trigonal MoBaSbO6 [P312] (at 300 K) was studied in r2SCAN+U, where its phonon frequency below which 50% of the heat is carried for a grain size of 100 nm equals 62 cm-1 and its phonon frequency below which 90% of the heat is carried for a grain size of 100 nm equals 264 cm-1. rhombohedral lithium orthotellurate [R-3] (at 300 K) was studied in DFT (r2SCAN), where its phonon frequency below which 50% of the heat is carried for a grain size of 100 nm equals 79 cm-1 and its phonon frequency below which 90% of the heat is carried for a grain size of 100 nm equals 332 cm-1. trigonal AlSiP [P3m1] (at 600 K) was studied in DFT (r2SCAN), where its phonon frequency below which 50% of the heat is carried for a grain size of 100 nm equals 147 cm-1 and its phonon frequency below which 90% of the heat is carried for a grain size of 100 nm equals 265 cm-1. Within DFT (r2SCAN), Sm2O2S [P-3m1] (at 300 K) is found to have a phonon frequency below which 50% of the heat is carried for a grain size of 100 nm of 90 cm-1 and a phonon frequency below which 90% of the heat is carried for a grain size of 100 nm of 182 cm-1. Within DFT (r2SCAN), tetragonal MgAs4 [P41212] (at 300 K) is found to have a phonon frequency below which 50% of the heat is carried for a grain size of 100 nm of 52 cm-1 and a phonon frequency below which 90% of the heat is carried for a grain size of 100 nm of 98 cm-1. orthorhombic AgErBaSe3 [Cmcm] (at 300 K) was studied in r2SCAN+rVV10, where its phonon frequency below which 50% of the heat is carried for a grain size of 100 nm equals 43 cm-1 and its phonon frequency below which 90% of the heat is carried for a grain size of 100 nm equals 102 cm-1. tetragonal MnNd2BaS5 [I4/mcm] (at 300 K) was studied in DFT (r2SCAN), where its phonon frequency below which 50% of the heat is carried for a grain size of 100 nm equals 48 cm-1 and its phonon frequency below which 90% of the heat is carried for a grain size of 100 nm equals 159 cm-1. SrSi7P10 [P1] (at 300 K) was studied in DFT (r2SCAN), where its phonon frequency below which 50% of the heat is carried for a grain size of 100 nm equals 123 cm-1 and its phonon frequency below which 90% of the heat is carried for a grain size of 100 nm equals 307 cm-1.